Sr2PuRuO6 in P21/c / r2SCAN+U / occupation n_2p per O atom 4.9 / occupied O 2p band centre relative to the VBM -3.92 eV
VAl₂S₄ in C2/m, no. 12 / r²SCAN / occupation n_3p per Al atom 1.7 / occupation n_3d per V atom 3.8 / occupied V 3d band centre relative to the VBM -1.28 eV / occupation n_3p per S atom 4.7 / occupied S 3p band centre relative to the VBM -3.92 eV
cubic double perovskite barium gadolinium niobate / r²SCAN / occupation n_5p per Ba atom 5.9 / occupied Ba 5p band centre relative to the VBM -11.07 eV / occupation n_5d per Gd atom 1.4 / occupied Gd 5d band centre relative to the VBM -2.48 eV / occupation n_4f per Gd atom 7.1 / occupied Gd 4f band centre relative to the VBM -1.70 eV
AuLi₂Ge in F4̄3m, no. 216 / r²SCAN / occupation n_5d per Au atom 9.7 / Au 5d-band center vs. EF (occupied states) -5.03 eV / occupation n_4s per Ge atom 1.6 / Ge 4s-band center vs. EF (occupied states) -8.68 eV / occupation n_4p per Ge atom 3.6 / Ge 4p-band center vs. EF (occupied states) -2.93 eV